Simulation summary

| crystal | symmetry | system | method | remark | result |
|---|---|---|---|---|---|
| Sr3CaMg | C2/m | - | r2SCAN meta-GGA | - | normalized volume derivative of the magnetic moment, (V/M)(dM/dV) 0.77; bulk modulus under hydrostatic loading 14.9 GPa |
| CsRbAg2Br6 | No. 119 | - | r2SCAN meta-GGA | doubtful: the cells may differ in a second way, such as a distortion that only some of them made, so their differences needn't come from the stated change | near-Fermi-level density of states (DOS, window half-width ≈ 0.4 eV) 0.246 states/eV per atom |
| MoSeS (molybdenum sulfide selenide) | No. 187 | mobile holes (h⁺) | HSE06+SOC | - | S (900 K, doping 1e+18 cm⁻³) 395 uV/K; S (900 K, doping 1e+19 cm⁻³) 470 uV/K; S (900 K, doping 1e+20 cm⁻³) 279 uV/K; S (900 K, doping 1e+21 cm⁻³) 116 uV/K |
| Ba4TbSbO8 | No. 65 | - | r2SCAN meta-GGA | - | me* along a 0.50 m0; electron effective mass along [001] 0.50 m0; electron m* (∥ b) 0.80 m0 |
| Ni3Cu3Al2 | No. 47 | - | r2SCAN meta-GGA | - | formation energy -0.3 eV/atom |
| K2LiNbO4 | No. 12 | - | r2SCAN meta-GGA | - | formation energy -2.5 eV/atom |
| Hf3AlO | Cmcm | - | r2SCAN meta-GGA | - | unscreened intraband plasma energy 3.72 eV; lowest principal unscreened plasma frequency 2.34 eV; lowest plasmon excitation energy 17.35 eV; solar absorptance of an opaque sample 46 %; visible light transmittance of a 10 nm film 28 %; spectral extent of optical hyperbolicity 0.00 eV |
| BaSe2S | No. 113 | conduction electrons | r²SCAN+SOC | - | S (600 K, doping 1e+18 cm⁻³) -571 uV/K; S (600 K, doping 1e+19 cm⁻³) -374 uV/K; S (600 K, doping 1e+20 cm⁻³) -190 uV/K; S (600 K, doping 1e+21 cm⁻³) -87 uV/K |
| AuNi | No. 221 | - | r²SCAN+rVV10 | - | atomic volume 14 Å^3/atom |
| TaCo3Ga2 | No. 164 | - | r2SCAN meta-GGA | - | normalized volume derivative of the magnetic moment, (V/M)(dM/dV) 1.39; bulk modulus under hydrostatic loading 203 GPa |
| CdBeO2 | No. 122 | T/K = 300 | r2SCAN meta-GGA | - | frequency below which phonons contribute 50% of κL in 100 nm grains 90 cm^-1; frequency below which phonons contribute 90% of κL in 100 nm grains 435 cm^-1 |
| C11H19ClN2Pd | P-1 | - | r²SCAN+rVV10 | - | conduction-band effective mass at 7° from [1−10] 2.2 m0; conduction-band effective mass at 3° from [110] 4.7 m0 |
| ThOF2 (thorium oxyfluoride) | No. 165 | - | r²SCAN+rVV10 | - | elastic shear modulus 70 GPa; Young's modulus 185 GPa |
| amorphous Hf18.18N18.18O45.45Si18.18 | - | O vacancy (VO), averaged over sites | HSE06 hybrid DFT | this method missed its lab check in oxides; a learned potential made the glass; only 1 of 6 sites gave a value | vertical charge transition level above the VBM, charge +2 to +1 4.18 eV; vertical charge transition level below the CBM, charge +2 to +1 0.44 eV; vertical charge transition level above the VBM, charge 0 to -1 4.58 eV; vertical charge transition level below the CBM, charge 0 to -1 0.06 eV |
| InGa3O6 | No. 8 | F-on-O substitution (FO), Wyck. 2a, frac. coords. 0.99 0 0.68 | r²SCAN with HSE06 band edges | The perfect crystal gains by a distortion that a defect or a carrier set off in another calculation, so it is probably unstable at 0 K, and these numbers are for the undistorted form | trap level Et − Ev (1+/0) 3.33 eV; trap depth Ec − Et (1+/0) 0.02 eV |
| HfZrO4 (HZO) | No. 4 | native Hf interstitial (Hf(i)), at the chemical potential limit most favorable to the defect | r²SCAN with HSE06 band edges | further charges may be stable | charge-state +4 formation energy (EF at the VB maximum) -9.53 eV; charge-state +3 formation energy (EF at the VB maximum) -6.07 eV |
| MnP-type iridium monosilicide | - | - | DFT (PBEsol) | - | near-Fermi-level density of states (DOS, window half-width ≈ 0.4 eV) 0.385 states/eV per atom |
| Hf6CrMn3Ga2N2 | R-3m | - | r2SCAN meta-GGA | - | maximum local magnetic moment 3.41 μ_B; saturation magnetisation μ_0M_s 0.00 T; Fermi-level spin polarization magnitude 0.00 % |
| KMoO2(PO4) | No. 70 | - | r²SCAN+rVV10 | - | crystal density 3.34 g/cm³; decomposition energy (negative if stable) -3 meV per atom; atomisation energy per atom 5.41 eV/atom |
| Al2AsSb | No. 31 | at 4.5 GPa | HSE06 hybrid DFT | - | theoretical band gap 1.4 eV |
| MgMoSe4 | No. 13 | - | r2SCAN meta-GGA | - | lattice constant a 5.873 Å; unit-cell parameter b 7.648 Å; lattice constant c 6.293 Å; crystal density 5.125 g/cm³; avg. NN distance rNN 2.456 Å; angle β between the conventional lattice vectors a and c 90.17 ° |
| 2D heterostructure MoTe2/HfNBr | - | - | HSE06 with r²SCAN's spin-orbit shift | - | theoretical band gap Eg of HfNBr 2.97 eV; theoretical band gap Eg of MoTe2 1.37 eV |
| LaNiGa2Al4 | No. 123 | - | r2SCAN meta-GGA | - | single-crystal elastic constant C11 195 GPa; single-crystal elastic constant C12 36.6 GPa; single-crystal elastic constant C13 57.3 GPa; single-crystal elastic constant C33 177 GPa; single-crystal elastic constant C44 73.6 GPa; single-crystal elastic constant C66 65.1 GPa |
| MgS (magnesium sulfide) | No. 59 | - | r2SCAN meta-GGA | - | hole effective mass along [100] 0.86 m0; hole effective mass along the c axis 6.0 m0; hole effective mass along b 13 m0 |